Q: What does r²SCAN+rVV10 and r²SCAN give for SnMgBa2S5 (Cmc21) (remark: signs depend on the cell's orientation)?
A: The piezoelectric stress constant (e15) is -0.52 C/m2, the piezoelectric stress constant (e24) is 0.27 C/m2, the piezoelectric stress constant (e31) is -0.13 C/m2, the piezoelectric stress constant (e32) is 0.27 C/m2 and the piezoelectric stress constant (e33) is 0.11 C/m2.